DFT results

r2SCAN+rVV10 run on MgO (100) on Ti (10-10) (remark: an idealized interface; this method failed its lab check) finished: inverse interface capacitance (electronic response only) = -0.7 m²/F, ΔEOT in the optical (ion-clamped) limit = -0.2 angstrom
r2SCAN+rVV10 run on Pnma YScO3(001) on Fm-3m Au(110) (remark: an idealized interface; this method failed its lab check) finished: inverse interface capacitance (electronic response only) = 0.3 m²/F, ΔEOT in the optical (ion-clamped) limit = 0.1 angstrom
r2SCAN+rVV10 run on rhombohedral Al₂O₃ (0001) on Pd (111) (remark: an idealized interface; this method failed its lab check) finished: inverse interface capacitance (electronic response only) = -2.2 m²/F, ΔEOT in the optical (ion-clamped) limit = -0.7 angstrom
r2SCAN+rVV10 run on LaOF (100) on Ni (110) (remark: an idealized interface; this method failed its lab check) finished: inverse interface capacitance (electronic response only) = -0.2 m²/F, ΔEOT in the optical (ion-clamped) limit = -0.1 angstrom
r2SCAN+rVV10 run on rhombohedral Ga₂O₃ (0001) on RuAl (111), which rearranged (remark: carriers leaked into the film; an idealized interface; this method failed its lab check) finished: inverse interface capacitance (electronic response only) = 0.1 m²/F, ΔEOT in the optical (ion-clamped) limit = 0.0 angstrom